First-principles data

We ran r²SCAN+rVV10 on the (110) facet of tetragonal Ba4Ga4SnSe12 (space group P-42_1c) (Se-terminated, with Ga, Se and Se beneath) and found that its filled surface states above valence top is 0.19 eV and its tensile surface stress averaged over directions is 0.3 N/m.
When the (101) surface of PrPS4 (space group I41/acd) (ending in 3 S over 2 S) is calculated with DFT (r2SCAN) (remark: 4f levels left out), the filled surface states above valence top is 0.10 eV and the tensile surface stress averaged over directions is -0.1 N/m.